DFT results

Compound  Symmetry  System  Method  Remark  Surface energy [J/m²]
AgBa$_2$(010) slab  #62  thickness t = 7.1 Å  r²SCAN  -  0.41
plutonium(001) slab  #70  thickness t = 10.5 Å  PBEsol  -  2.76
NdS2  P21/c  (11-2) surface  r2SCAN+rVV10  may be polar  0.88
NdTl$_5$S$_4$(001) slab  #12  -  r²SCAN  -  0.08
Pt$_5$NiCo$_3$(107) slab  #107  -  r²SCAN  -  1.88
rhombohedral bismuth ferrite(10$\bar{1}$4) slab  #161  -  r2SCAN+U  -  1.02
Bi$_2$CaNa$_4$(213) slab  #122  -  r2SCAN+rVV10  perhaps lowered by a distortion  0.35
Mg$_4$P$_6$ON$_{12}$(100) slab  #217  top layer half a plane of P, then Mg$_2$N$_4$  r²SCAN  -  2.18
D03 Fe3Ga  Fm-3m  (311) surface  r²SCAN  -  1.92
InAgMg$_2$S$_4$(010) slab  #8  thickness t = 6.1 Å  PET-OMat-S (machine-learned potential)  -  0.46
YScGa  P4/nmm  (100) surface, 12.7 Å film  HSE06  doubtful: it includes the strain energy of another functional's geometry  1.29
PbAu(11$\bar{2}$2) slab  #194  -  r²SCAN  -  0.58
CuGa11Se30  P1  (-121) surface  r2SCAN+rVV10  may be polar  0.26
anti-Ruddlesden–Popper Bi$_2$Ca$_4$O(001) slab  -  -  r2SCAN+rVV10  -  0.53
Y$_3$S$_4$(110) slab  #221  -  r²SCAN  -  0.74
SnHgRb$_2$Te$_4$(301) slab  #121  -  r²SCAN  -  0.25
Ge2SeS  P21/m  (103) surface, ending in Se over S  r2SCAN+rVV10  -  0.36
MoFeSi$_2$N$_4$F$_2$(100) slab  #8  -  r2SCAN+rVV10  -  0.17
SnZrF$_6$(100) slab  #13  -  r2SCAN+rVV10  -  0.33
ordered In$_{0.25}$Al$_{0.75}$N(11$\bar{2}$0) slab  #160  thickness t = 8.0 Å  r²SCAN  -  1.88
In$_2$Pt$_5$Pd$_5$(10$\bar{1}$) slab  #12  -  r²SCAN  -  1.64
YbAg2  I4/mmm  (001) surface, ending in Ag over Yb  r²SCAN  -  1.05
FeMnSi$_2$(100) slab  #4  thickness t = 4.4 Å  PBEsol  -  2.48
CdZn4S5  I-4  (210) surface  r²SCAN  -  0.52
Bi$_3$BaO$_4$TeI(120) slab  #31  -  r²SCAN  perhaps lowered by a distortion  0.36
RbSrSb  P4/nmm  (100) surface, 5.6 Å film  PET-OMat-S+D3(BJ) (machine-learned potential)  -  0.40
ScCrN2  R-3m  (10-14) surface, ending in ScCrN2 over ScCrN2  r²SCAN  -  1.54
strontium nitride(0001) slab  #167  -  r²SCAN  -  0.54
NiPd2  I4/mmm  (101) surface, ending in half a plane of Ni over Pd  r²SCAN  -  1.80
Ni$_2$BaP$_8$(114) slab  #139  spin polarisation off  r²SCAN  perhaps lowered by a distortion  0.41
Ga$_2$ZnAu$_2$La(11$\bar{2}$0) slab  #164  thickness t = 4.4 Å  HSEsol  doubtful: it includes the strain energy of another functional's geometry  1.11
scandium aluminate perovskite(100) slab  -  thickness t = 10.4 Å  r²SCAN  -  1.82